Task: estimate the r2SCAN result for Ta6Ni16Si7 [Fm-3m].
Answer: L* 79, a* 1, CIELAB b* 4 and C*ab 4

Task: estimate the r2SCAN result for L12 UTl3.
Answer: L* 87, a* -1, CIELAB b* 6 and C*ab 6

Task: estimate the r2SCAN+rVV10 result for LaSbOTe2 [P4/nmm].
Answer: L* 76, a* 0.00, CIELAB b* 10 and C*ab 10

Q: What does r2SCAN give for Ba2Ag3AlSn4 [P-4m2]?
A: The L* is 75, the a* is -2, the CIELAB b* is -3 and the C*ab is 4.